## Sc3NbMn4 in Pmmm
MACE-MPA-0 (machine-learned potential) results
cell volume (Z = 1): 130.5 Å³

## trigonal InSiO3 in P-31m
DFT-PBEsol results
cell volume (10 atoms): 135.8 Å³

## Ac2SeS2 in Pnma
r2SCAN+D4 results
cell volume (20 atoms): 568.2 Å³

## cubic LiBiHf2O6 in Fm-3m
DFT (LDA) results
cell volume (Z = 4): 524.0 Å³

## rhombohedral BaCa2LaAu4 in R-3m
DFT (r2SCAN) results
cell volume (hexagonal axes, 24 atoms): 652.6 Å³
volume per atom: 27.19 Å³

## tetragonal InGaN2 in I-42d
DFT-PBE results
cell volume: 220.0 Å³
number of formula units Z: 4
volume per atom: 13.75 Å³

## tetragonal SrCu6Sb2 in P4/mmm
DFT (r2SCAN) results
cell volume (9 atoms): 163.6 Å³

## CdO in Fm-3m
DFT-PBEsol results
cell volume: 104.3 Å³
number of formula units Z: 4
volume per atom: 13.04 Å³

## tetragonal NbRu2Ni in P4/mmm
MACE-MPA-0 (machine-learned potential) results
cell volume (Z = 1): 56.22 Å³

## monoclinic MgCu2GeSe3Te in Cm
DFT (r2SCAN) results
cell volume: 383.7 Å³
number of atoms in the cell: 16

## tetragonal MgIr2Al2 in P4/mbm
DFT (r2SCAN) results
cell volume: 149.0 Å³
number of atoms in the cell: 10
volume per atom: 14.90 Å³

## Hf4CN3 in P4/mmm
DFT-PBEsol results
cell volume: 92.93 Å³
number of formula units Z: 1

## hexagonal NbWN2Br2 in P-6m2
PET-OMat-S (machine-learned potential) results
cell volume (6 atoms): 96.77 Å³
volume per atom: 16.13 Å³

## monoclinic CuAuAg3 in C2/c
DFT (r2SCAN) results
cell volume (Z = 4): 325.5 Å³
volume per atom: 16.27 Å³

## orthorhombic CaZn3O4 in Pmn2_1
DFT (r2SCAN) results
cell volume: 205.0 Å³
number of formula units Z: 2
volume per atom: 12.81 Å³

## monoclinic Sr5CaAg4Zn2 in C2/m
r2SCAN+D4 results
cell volume: 680.7 Å³
number of formula units Z: 2

## orthorhombic MoCr2Sn6 in C222
DFT-PBE results
remark: not the ground state
cell volume (18 atoms): 371.7 Å³
volume per atom: 20.65 Å³

## WCl6 in Im-3m
r2SCAN+rVV10 results
cell volume (Z = 2): 475.4 Å³
volume per atom: 33.96 Å³

## monoclinic BaMnTaO5 in C2/m
r2SCAN+U results
cell volume: 813.4 Å³
number of formula units Z: 8
volume per atom: 12.71 Å³

## SiO2 in P21/c
DFT (r2SCAN) results
cell volume: 139.5 Å³
number of atoms in the cell: 12

## Mg3AlGaS6 in R3m
DFT-PBEsol results
cell volume (hexagonal axes): 684.5 Å³
number of formula units Z: 3

## Mg2Pb3S5 in R-3m
rev-vdW-DF2 results
cell volume (hexagonal axes, Z = 3): 712.9 Å³

## rhombohedral YScS3 in R3c
DFT (r2SCAN) results
cell volume (hexagonal axes, 30 atoms): 692.1 Å³
volume per atom: 23.07 Å³

## EuGe2-type CaSi2 in P-3m1
DFT-PBE results
cell volume: 64.98 Å³
number of formula units Z: 1

## La5Te5S2 in C2/m
r2SCAN+rVV10 results
cell volume (Z = 2): 799.0 Å³

## ScMg2Cu in I4/mmm
DFT (r2SCAN) results
cell volume (Z = 4): 312.5 Å³
volume per atom: 19.53 Å³

## BeAl2Te3Se in P1
DFT-PBEsol results
cell volume (Z = 1): 186.1 Å³

## monoclinic WV2S2Se4 in Cm
r2SCAN+D3(BJ) results
cell volume: 342.5 Å³
number of formula units Z: 2

## HfPtS4 in P2/m
PBE+D3(BJ) results
cell volume: 119.0 Å³
number of formula units Z: 1

## orthorhombic Cu3Co3O8 in Imm2
DFT (r2SCAN) results
cell volume (28 atoms): 268.2 Å³
volume per atom: 9.580 Å³

## hexagonal CrIr3 in P6_3/mmc
DFT (r2SCAN) results
cell volume (8 atoms): 109.4 Å³

## monoclinic Cd(SCN)2 in C2/m
DFT (r2SCAN) results
cell volume: 278.2 Å³
number of atoms in the cell: 14